Calculated properties

With HSE06 hybrid DFT, we obtain for Li2AgSiO4 (C2/c) a magnetic moment of 0.00 μB/formula unit.

With r2SCAN meta-GGA, we obtain for C11b niobium disilicide a magnetic moment of 0.00 μB/formula unit.

With DFT (PBEsol), we obtain for L12 MnZn3 (remark: not the ground state) a magnetic moment of 2.28 μB/formula unit.

With r²SCAN+rVV10, we obtain for NH4At2 (P42/nmc) a magnetic moment of 0.2 μB/formula unit.

Calculations on SCl3F (I-42m) with r²SCAN+D4 yield a magnetic moment of 0.00 μB/formula unit.

With r2SCAN meta-GGA, we obtain for half-Heusler TiPdSb (remark: the magnetic order is undecided) a magnetic moment of 0.00 μB/formula unit.

Calculations on Co3Cu (P4/mmm) with MS-B86bl (remark: another spin order may be lower) yield a magnetic moment of 5.16 μB/formula unit.

With HSE06 hybrid DFT, we obtain for K2SrZnBi2 (I-4m2) a magnetic moment of 0.00 μB/formula unit.

With r2SCAN meta-GGA, we obtain for niobium(V) oxide (Nb2O5) (Cmmm) a magnetic moment of 0.00 μB/formula unit.

With r2SCAN meta-GGA, we obtain for Sc19Zr8N26 (Fm-3m) a magnetic moment of 0.00 μB/formula unit.

With r2SCAN meta-GGA, we obtain for MgRu2Sb (Fm-3m) a magnetic moment of 0.00 μB/formula unit.

With EV93, we obtain for NbCrIr6 (P4/mmm) (remark: another spin order may be lower) a magnetic moment of 1.44 μB/formula unit.

Calculations on TiPt2 (Cmmm) with LDA (VWN) yield a magnetic moment of 0.00 μB/formula unit.

With r2SCAN meta-GGA, we obtain for Pb3NdAlTi3O12 (Cm) (remark: 4f moments left out) a magnetic moment of 0.00 μB/formula unit.

Calculations on TlPd2Se3 (P-3m1) with r²SCAN+rVV10 yield a magnetic moment of 0.00 μB/formula unit.

With PBE0, we obtain for FeGa8Si7O28 (P1) (remark: the magnetic order is undecided) a magnetic moment of 4.00 μB/formula unit.

Calculations on HfTa2C3 (C2/m) with r2SCAN meta-GGA yield a magnetic moment of 0.00 μB/formula unit.

Calculations on BiAsS3 (Pna2_1) with r2SCAN meta-GGA yield a magnetic moment of 0.00 μB/formula unit.

With r²SCAN+U, we obtain for BaSr3Mn4O12 (P-3m1) a magnetic moment of 0.00 μB/formula unit.

With r2SCAN meta-GGA, we obtain for Mg3Pt4Cd (P4/mmm) a magnetic moment of 0.00 μB/formula unit.

With PBE+U, we obtain for LiFe2Ga3O8 (Pmna) a magnetic moment of 0.00 μB/formula unit.

Calculations on Rb3BiPu2Se6 (C2/m) with r²SCAN+rVV10 yield a magnetic moment of 0.00 μB/formula unit.

With DFT (PBEsol), we obtain for Fe6Ni2AsP3 (Pm) (remark: another spin order may be lower) a magnetic moment of 7.58 μB/formula unit.

Calculations on TlAgZn2As2S6 (I222) with r2SCAN meta-GGA yield a magnetic moment of 0.00 μB/formula unit.

Calculations on magnesium perchlorate (Mg(ClO4)2) (P2_1/c) with r2SCAN meta-GGA yield a magnetic moment of 0.00 μB/formula unit.

With r²SCAN+rVV10, we obtain for Pt2ZrSe6 (P-3m1) a magnetic moment of 0.00 μB/formula unit.

With r²SCAN+rVV10, we obtain for UBiSb (P4/nmm) a magnetic moment of 0.00 μB/formula unit.

Calculations on GdMoO4Cl (C2/m) with r2SCAN meta-GGA yield a magnetic moment of 0.00 μB/formula unit.

Calculations on Si2H3ClF4 (R3m) with r²SCAN+D4 yield a magnetic moment of 0.00 μB/formula unit.

With r2SCAN meta-GGA, we obtain for VCoIr (P63/mmc) a magnetic moment of 0.00 μB/formula unit.

With r2SCAN meta-GGA, we obtain for LuNbPd2Sn2 (I-42d) a magnetic moment of 0.00 μB/formula unit.

With PBE+U, we obtain for EuZn2Sn2 (P4/nmm) a magnetic moment of 0.00 μB/formula unit.